Computed values

r2SCAN predicts that Zr₂CuZn₃ (P6₃/mmc) has a mean Bader basin volume (Zr) of 16.7 Å³, a mean Bader basin volume (Cu) of 16.0 Å³ and a mean Bader basin volume (Zn) of 15.9 Å³. r2SCAN gives Pt₅Ag₂ZnB₂ (P4/mbm) a formation energy of -0.25 eV per atom. r²SCAN+rVV10 gives BaSrMgP₂ (Cmc2₁) a magnetic moment of 0.00 μB per atom. r²SCAN+rVV10 predicts that Ba2RuIrSi2 (P-4m2) has a volume of 27.8 Å³ per atom. r2SCAN gives HfGe₂O₆ (C2/c) an elastic constant (C44) of 39.3 GPa, an elastic constant (C55) of 44.0 GPa, an elastic constant (C66) of 73.9 GPa, an elastic constant (C15) of 0.7 GPa, an elastic constant (C25) of -4.0 GPa and an elastic constant (C35) of -3.9 GPa. r²SCAN+rVV10 with HSE06 band edges predicts that iron disilicide (110) (Cmce)/BaCu₂O₂ (112) (I4₁/amd) has a valence offset (film less substrate) of 1.09 eV and a conduction offset (film less substrate) of 0.125 eV. r²SCAN + spin-orbit coupling gives CaCu2F11 (I4/mcm) a magnetic anisotropy constant of -0.066 MJ/m³ and a magnetic anisotropy energy of -0.039 meV per magnetic atom. r2SCAN predicts that Ho₅Au₂Sb (I4/mcm) has an electrons outside the atoms per formula unit of 0.12. PBEsol predicts that LaRu2Si2N (I4/mmm) (+3% uniaxial strain along [110]) has a lowest optical phonon at the zone centre (negative if imaginary) of 31.22 cm⁻¹. PBEsol predicts that ordered Hg₀.₅Cd₀.₅S₀.₅Te₀.₂₅Se₀.₂₅ (R3m) (superlattice with a 2 + 2 repeat) has a formation energy of -0.33 eV per atom. HSE06 predicts that LaPt₂Al₂ (P4/mmm) has a computed band gap of 0.00 eV. r2SCAN gives Zr₂TiNi₄Sb₄ (I4̄2m) a bulk modulus of 119 GPa. SevenNet-0 (machine-learned potential) predicts that Cr₃Se₄ (R3̄) has a formation energy of -0.48 eV per atom. HSE06 gives Ho₆IrO₁₂ (R3̄) (remark: 4f levels left out) a computed least direct gap of 2.17 eV. MACE-MPA-0 (machine-learned potential) gives Ta₄Pd₃Au (Pm) a formation energy of -0.13 eV per atom. HSE06 + spin-orbit coupling gives p-type conduction in ordoñezite (ZnSb₂O₆) a highest power factor over relaxation time (300 K) of 41 ×10¹⁰ W/(m K² s), a highest power factor over relaxation time (600 K) of 63 ×10¹⁰ W/(m K² s) and a highest power factor over relaxation time (900 K) of 68 ×10¹⁰ W/(m K² s). r2SCAN gives Tiᵢ in ZrO glass (atomic ratio Zr:O = 33.3:66.7) (site average, Fermi energy at the valence-band edge, ω-Ti reference) (remark: the same calculation in HSE06 failed its lab check; a learned potential made the glass) a formation energy (charge +4) of -11.07 eV, a formation energy (charge +3) of -8.79 eV, a formation energy (charge +2) of -5.81 eV, a formation energy (charge +1) of -2.36 eV and a formation energy (charge 0) of 1.30 eV. r2SCAN gives the (101̄0) face of hcp Mg (terminated by Mg over Mg) a tensile surface stress averaged over directions of 0.5 N/m. DD-r²SCANH with spin-orbit coupling gives BeGaNS (Pca2₁) an excess of the least direct gap over the band gap by DD-r2SCANH of 0.00 eV. r²SCAN+rVV10 gives Rb₂BiNpS₄ (P2/m) an electron effective mass of 0.53 electron masses. r²SCAN+rVV10 gives Ruddlesden-Popper Ba2SnO4 (I4/mmm) a largest acousto-optic figure of merit for longitudinal sound of 0.78 10⁻¹⁵ s³/kg, a largest Brillouin figure n⁷p²/ρv of 8.6 10⁻⁹ m² s/kg, a change of the mean refractive index with pressure of 0.11 10⁻³ per GPa and a largest stress-optic coefficient of 3.20 per TPa. r²SCAN+rVV10 gives SrTeO4 (P21/c) a bulk modulus of 54 GPa. r²SCAN+rVV10 gives C₁₂H₁₂N₂O₈U (P1̄) an electrons per atom (filled shells, N 2p) of 3.6, a band centre from the valence band top (filled shells, N 2p) of -3.26 eV, an electrons per atom (filled shells, H 1s) of 0.6, a band centre from the valence band top (filled shells, H 1s) of -5.41 eV, an electrons per atom (filled shells, U 6d) of 1.7 and a band centre from the valence band top (filled shells, U 6d) of -3.24 eV. r²SCAN+U predicts that GdNiO₃ (R3̄c) has a plasma frequency of 2.78 eV, a rms Fermi velocity of 5.30 ×10⁵ m/s, a resistivity times mean free path of 35.4 ×10⁻¹⁶ Ω m², a lowest plasma frequency of 2.73 eV, a highest plasma frequency of 2.88 eV and a resistivity times mean free path along best axis of 35.0 ×10⁻¹⁶ Ω m².